[r2SCAN meta-GGA] Sc2NbSi2 [P4/mbm]: energy above the convex hull = 105 meV/atom, cohesive energy (E_coh) = 5.48 eV per atom, DOS at the Fermi level = 0.35 per eV per atom, unrenormalized Sommerfeld coefficient γ0 = 4.20 mJ/(mol K²), density = 4.38 g/cm3
[r2SCAN meta-GGA] CeEuF6 [Fm-3m]: energy above the convex hull = 90 meV/atom, cohesive energy (E_coh) = 5.54 eV per atom, DOS at the Fermi level = 1.38 per eV per atom, unrenormalized Sommerfeld coefficient γ0 = 26.08 mJ/(mol K²), density = 3.59 g/cm3
[r2SCAN meta-GGA] Ca3PdAg3 [C2/m]: energy above the convex hull = 32 meV/atom, cohesive energy (E_coh) = 3.09 eV per atom, DOS at the Fermi level = 0.39 per eV per atom, unrenormalized Sommerfeld coefficient γ0 = 6.44 mJ/(mol K²), density = 5.34 g/cm3
[r2SCAN meta-GGA] Sc2MgCu2Au2Al [P-4m2]: energy above the convex hull = 66 meV/atom, cohesive energy (E_coh) = 4.04 eV per atom, DOS at the Fermi level = 0.49 per eV per atom, unrenormalized Sommerfeld coefficient γ0 = 9.28 mJ/(mol K²), density = 8.25 g/cm3, ΔEf with SOC = -0.561 eV per atom
[r2SCAN meta-GGA] CoSn4 [Fdd2]: energy above the convex hull = 165 meV/atom, cohesive energy (E_coh) = 3.39 eV per atom, DOS at the Fermi level = 0.49 per eV per atom, unrenormalized Sommerfeld coefficient γ0 = 5.80 mJ/(mol K²), density = 7.42 g/cm3, ΔEf with SOC = 0.167 eV per atom
[r2SCAN meta-GGA] La4Ag2InGa [R-3m]: energy above the convex hull = 15 meV/atom, cohesive energy (E_coh) = 3.80 eV per atom, DOS at the Fermi level = 0.79 per eV per atom, unrenormalized Sommerfeld coefficient γ0 = 14.96 mJ/(mol K²), density = 6.94 g/cm3
[r2SCAN meta-GGA] Sr2Au7Sn [P-4m2]: energy above the convex hull = 40 meV/atom, cohesive energy (E_coh) = 3.60 eV per atom, DOS at the Fermi level = 0.28 per eV per atom, unrenormalized Sommerfeld coefficient γ0 = 6.6 mJ/(mol K²), density = 12 g/cm3, ΔEf with SOC = -0.515 eV per atom
[r2SCAN meta-GGA] CaLa3Al8 [R3m]: energy above the convex hull = 4 meV/atom, cohesive energy (E_coh) = 4.04 eV per atom, DOS at the Fermi level = 0.68 per eV per atom, unrenormalized Sommerfeld coefficient γ0 = 19.3 mJ/(mol K²), density = 4.21 g/cm3
[r2SCAN meta-GGA] Ca2Cu4Ga5 [Immm]: energy above the convex hull = 87 meV/atom, cohesive energy (E_coh) = 3.37 eV per atom, DOS at the Fermi level = 0.31 per eV per atom, unrenormalized Sommerfeld coefficient γ0 = 8.0 mJ/(mol K²), density = 5.92 g/cm3
[r2SCAN meta-GGA] LaPtAuAl2 [P4/nmm]: energy above the convex hull = 0.0 meV/atom, cohesive energy (E_coh) = 5.06 eV per atom, DOS at the Fermi level = 0.60 per eV per atom, unrenormalized Sommerfeld coefficient γ0 = 7.05 mJ/(mol K²), density = 9.62 g/cm3, ΔEf with SOC = -1.029 eV per atom
[r2SCAN meta-GGA] Sc3Mg3PtAu2 [P-62m]: energy above the convex hull = 22 meV/atom, cohesive energy (E_coh) = 4.04 eV per atom, DOS at the Fermi level = 0.77 per eV per atom, unrenormalized Sommerfeld coefficient γ0 = 16.38 mJ/(mol K²), density = 7.44 g/cm3, ΔEf with SOC = -0.759 eV per atom
[r2SCAN meta-GGA] FePd2Ag [R3m]: energy above the convex hull = 56 meV/atom, cohesive energy (E_coh) = 4.00 eV per atom, DOS at the Fermi level = 0.55 per eV per atom, unrenormalized Sommerfeld coefficient γ0 = 5.20 mJ/(mol K²), density = 10.46 g/cm3
[r2SCAN meta-GGA] CrFeRuGe [F-43m]: energy above the convex hull = 153 meV/atom, cohesive energy (E_coh) = 4.61 eV per atom, DOS at the Fermi level = 0.08 per eV per atom, unrenormalized Sommerfeld coefficient γ0 = 0.80 mJ/(mol K²), density = 9.38 g/cm3
[r2SCAN meta-GGA] BaNi2SbAs [I4mm]: energy above the convex hull = 61 meV/atom, cohesive energy (E_coh) = 4.00 eV per atom, DOS at the Fermi level = 0.68 per eV per atom, unrenormalized Sommerfeld coefficient γ0 = 8.05 mJ/(mol K²), density = 6.84 g/cm3, ΔEf with SOC = -0.645 eV per atom
[r2SCAN meta-GGA] Ca2Zn6Ga [P-3m1]: energy above the convex hull = 63 meV/atom, cohesive energy (E_coh) = 2.04 eV per atom, DOS at the Fermi level = 0.34 per eV per atom, unrenormalized Sommerfeld coefficient γ0 = 7.20 mJ/(mol K²), density = 5.47 g/cm3
[r2SCAN meta-GGA] Sc7C5 [C2/m]: energy above the convex hull = 83 meV/atom, cohesive energy (E_coh) = 6.07 eV per atom, DOS at the Fermi level = 0.40 per eV per atom, unrenormalized Sommerfeld coefficient γ0 = 11.3 mJ/(mol K²), density = 3.65 g/cm3
[r2SCAN meta-GGA] Ti2VB6 [P6/mmm]: energy above the convex hull = 8 meV/atom, cohesive energy (E_coh) = 6.68 eV per atom, DOS at the Fermi level = 0.27 per eV per atom, unrenormalized Sommerfeld coefficient γ0 = 5.76 mJ/(mol K²), density = 4.73 g/cm3
[r2SCAN meta-GGA] TaIr3Ga2 [P4/mmm]: energy above the convex hull = 50 meV/atom, cohesive energy (E_coh) = 6.41 eV per atom, DOS at the Fermi level = 0.27 per eV per atom, unrenormalized Sommerfeld coefficient γ0 = 3.78 mJ/(mol K²), density = 17.2 g/cm3, ΔEf with SOC = -0.556 eV per atom
[r2SCAN meta-GGA] RbRh4O8 [C2/m]: energy above the convex hull = 0.0 meV/atom, cohesive energy (E_coh) = 4.60 eV per atom, DOS at the Fermi level = 0.27 per eV per atom, unrenormalized Sommerfeld coefficient γ0 = 8.3 mJ/(mol K²), density = 6.67 g/cm3
[r2SCAN meta-GGA] Ra4GdIr3O12 [R-3m]: energy above the convex hull = 0.0 meV/atom, cohesive energy (E_coh) = 5.43 eV per atom, DOS at the Fermi level = 0.35 per eV per atom, unrenormalized Sommerfeld coefficient γ0 = 16.6 mJ/(mol K²), density = 9.91 g/cm3, ΔEf with SOC = -2.181 eV per atom
[r2SCAN meta-GGA] Ca2CoPtN [P4/mmm]: energy above the convex hull = 43 meV/atom, cohesive energy (E_coh) = 4.64 eV per atom, DOS at the Fermi level = 0.03 per eV per atom, unrenormalized Sommerfeld coefficient γ0 = 0.40 mJ/(mol K²), density = 6.63 g/cm3, ΔEf with SOC = -0.740 eV per atom
[r2SCAN meta-GGA] Ca2RhPdN [P4/mmm]: energy above the convex hull = 54 meV/atom, cohesive energy (E_coh) = 4.38 eV per atom, DOS at the Fermi level = 0.41 per eV per atom, unrenormalized Sommerfeld coefficient γ0 = 4.85 mJ/(mol K²), density = 5.46 g/cm3
[r2SCAN meta-GGA] La2Pd3AuZn4 [P-4m2]: energy above the convex hull = 44 meV/atom, cohesive energy (E_coh) = 3.60 eV per atom, DOS at the Fermi level = 0.55 per eV per atom, unrenormalized Sommerfeld coefficient γ0 = 12.9 mJ/(mol K²), density = 8.90 g/cm3, ΔEf with SOC = -0.653 eV per atom
[r2SCAN meta-GGA] Ti2VFe5B2 [P4/mbm]: energy above the convex hull = 147 meV/atom, cohesive energy (E_coh) = 5.28 eV per atom, DOS at the Fermi level = 0.40 per eV per atom, unrenormalized Sommerfeld coefficient γ0 = 9.5 mJ/(mol K²), density = 7.18 g/cm3